Simulation summary

With r2SCAN, we obtain for Ag2LiAsSe4 (I-4) a unit-cell volume (Z = 2) of 402.8 Å³ and a volume per atom of 25.17 Å³.
With SevenNet-l3i5 (machine-learned potential), we obtain for Ca5OSe4 (I4/mmm) a unit-cell volume (20 atoms) of 488.5 Å³ and a volume per atom of 24.43 Å³.
With PBEsol, we obtain for intermetallic LiTiPtAl (F-43m) a unit-cell volume of 224.8 Å³ and a number of formula units Z of 4.
Calculations on body-centered cubic tantalum metal with PBEsol yield a unit-cell volume (2 atoms) of 35.31 Å³ and a volume per atom of 17.66 Å³.
Calculations on strontium vanadium niobium oxide (Sr2VNbO6) (P4/mmm) with PET-OMat-S (machine-learned potential) yield a unit-cell volume of 131.2 Å³ and a number of formula units Z of 1.
Calculations on CoIr3 (Pm-3m) with r2SCAN yield a unit-cell volume of 54.16 Å³ and a number of atoms in the cell of 4.
Calculations on rubidium magnesium actinium chloride (RbMgAcCl6) (P-31c) with r2SCAN+rVV10 yield a unit-cell volume (18 atoms) of 585.2 Å³ and a volume per atom of 32.51 Å³.
With r2SCAN, we obtain for high-temperature barium metasilicate a unit-cell volume of 321.6 Å³ and a number of formula units Z of 4.
Calculations on sodium scandium rhodium oxide (Na3ScRh2O6) (C2/m) with r2SCAN yield a unit-cell volume (24 atoms) of 262.8 Å³.
Calculations on zinc vanadium oxide (ZnV2O4) (I41/a) with r2SCAN+U yield a unit-cell volume of 297.6 Å³, a number of formula units Z of 4 and a volume per atom of 10.63 Å³.
With HSE06, we obtain for BaZnO2 (Pna21) a unit-cell volume (16 atoms) of 275.3 Å³.
Calculations on BiSb3As6 (R3m) with HSE06+D3 yield a unit-cell volume (hexagonal axes, Z = 3) of 709.2 Å³.
Calculations on As3InS3Se3 (R3m) with PBE+D3(BJ) yield a unit-cell volume (hexagonal axes, 30 atoms) of 649.1 Å³.
Calculations on Hf4N3 (C2/m) with r2SCAN yield a unit-cell volume of 184.9 Å³, a number of atoms in the cell of 14 and a volume per atom of 13.21 Å³.
Calculations on CsAgF3 (I4/mcm) with PBEsol yield a unit-cell volume of 344.2 Å³ and a number of formula units Z of 4.
With PBEsol, we obtain for Hf3ZrCN3 (Pm) a unit-cell volume (8 atoms) of 93.49 Å³.